Computed values

1. Pt$_{12}$Cr$_{3}$V in P4/mmm: r²SCAN volume 14.8 Å3/atom
2. AlPdNb in P6$_{3}$/mmc: r²SCAN ΔH$_{f}$ -0.51 eV per atom
3. cryolite-type GaNa$_{3}$F$_{6}$, (010) face: r²SCAN surface energy 0.56 J m-2
4. AgDyGe in P$\bar{6}$2m: r²SCAN electronic DOS at the Fermi energy 0.099 per eV per atom
5. ordered GeAs$_{0.75}$P$_{0.25}$ in I4mm: r²SCAN volume 19.7 Å3/atom
6. AlGa$_{4}$As$_{3}$Sb$_{2}$ in R3m, +2.4% biaxial strain in the (10-10) plane: r²SCAN volume 26.0 Å3/atom
7. Ag2BeSiSe4 in I-4, tetragonal, Se antisite on the Si site, at the allowed chemical potentials that minimize its formation energy: r2SCAN with HSE06 band edges (remark: further charges may be stable) formation energy at the VBM for charge state +2 1.74 eV, formation energy at the VBM for charge state 0 1.56 eV, formation energy at the VBM for charge state -1 3.06 eV, formation energy at the VBM for charge state -2 4.71 eV, formation energy at the VBM for charge state -3 7.27 eV, formation energy at the VBM for charge state -4 9.70 eV
8. RbCoTiTe3 in P21/m: r2SCAN+rVV10 electron occupation of the 5s subshell per tellurium atom 1.8, centroid of the occupied Te 5s PDOS (E$_{VBM}$ = 0) -11.40 eV, electron occupation of the 5p subshell per tellurium atom 4.7, centroid of the occupied Te 5p PDOS (E$_{VBM}$ = 0) -3.00 eV
9. ZnBaCsF$_{6}$ in Imma: r²SCAN Zn–F nearest-neighbor distance 1.87 Å, Ba–F nearest-neighbor distance 2.50 Å, Cs–F nearest-neighbor distance 2.83 Å
10. VBiO$_{3}$ in P2$_{1}$/c: r2SCAN+U volume 12.0 Å3/atom
11. Np$_{2}$Sr$_{2}$N$_{5}$ in Ima2: r²SCAN electron effective mass for density of states calculations 8.2 m_e, N$_{C}$ (300 K) 5.9e+20 per cm³, energy difference from the first conduction band to the next with the same spin 0.00 eV, effective mass of holes 7.4 m_e, m$_{dh}$* 6.8 m_e, effective density of states in the valence band at 300 K 4.5e+20 per cm³
12. Co$_{2}$Ti$_{3}$ in P4/mmm: r²SCAN 11 component of the elastic stiffness tensor in Voigt notation 260 GPa, 12 component of the elastic stiffness tensor in Voigt notation 86.0 GPa, 13 component of the elastic stiffness tensor in Voigt notation 102 GPa, 33 component of the elastic stiffness tensor in Voigt notation 212 GPa, 44 component of the elastic stiffness tensor in Voigt notation 86.3 GPa, 66 component of the elastic stiffness tensor in Voigt notation 75.7 GPa
13. Au$_{2}$C$_{2}$N$_{2}$SeS in Pm: r²SCAN hole effective mass (harmonic mean over directions) 0.942 m_e
14. GdSmO$_{2}$Cl$_{2}$ in P4mm: r²SCAN (remark: 4f levels left out) E above hull 0.0 meV atom⁻¹, mass density 6.44 g/cc, net magnetisation (Sm-4f moments not included) 0.00 μB per formula unit
15. a-Te$_{65}$Ge$_{29}$Ga$_{6}$: r2SCAN+D3 (remark: a learned potential made the glass) formation energy 0.008 eV per atom
16. Pb3Si5 in I-42m: GGA-PBEsol density of electronic states g(E) within roughly 0.2 eV on either side of the Fermi level 0.044 states/eV per atom, shear modulus (VRH average) 33.11 GPa, aggregate Young's modulus Y (VRH) 82.97 GPa, elastic constant C$_{11}$ 87.39 GPa, elastic constant C$_{12}$ 39.87 GPa, elastic constant C$_{13}$ 40.62 GPa